1. magnesium metastannate (MgSnO₃) [R3c], neutral vacant tin site, at the Sn-rich extreme: r2SCAN E_form 11.1 eV